HSE gives GeMgO6Te in P4_2nm a total magnetic moment of 0.00 μB/formula unit.
rev-vdW-DF2 predicts that MoSeTe in P2_1/c has a total magnetic moment of 0.00 μB/formula unit.
r2SCAN+U predicts that Ag2CuF6Sr in P2_1/c has a total magnetic moment of 1.0 μB/formula unit.
r²SCAN gives Cs6F12Ru in R-3 a total magnetic moment of 4.00 μB/formula unit.
r2SCAN+rVV10 predicts that Ba2H4Pt in I4/mmm has a total magnetic moment of 0.00 μB/formula unit.
r²SCAN predicts that Li5PuSe4 in Immm has a total magnetic moment of 0.00 μB/formula unit.
r²SCAN gives MgMnTi2O6 in R3 a total magnetic moment of 0.00 μB/formula unit.
GGA-PBE gives 2H-vanadium ditelluride in P6_3/mmc (remark: other calculations of this phase find no net moment) a total magnetic moment of 0.86 μB/formula unit.
r2SCAN+rVV10 gives cubic scandium oxide a total magnetic moment of 0.00 μB/formula unit.
GGA-PBE predicts that Fe7Co4Mn3 in P4/mmm (remark: another spin order may be lower) has a total magnetic moment of 28.47 μB/formula unit.
r2SCAN+U predicts that Bi2FeGaO6 in P1 has a total magnetic moment of 0.00 μB/formula unit.
r²SCAN gives Gd2MoO6 in I41/acd a total magnetic moment of 0.00 μB/formula unit.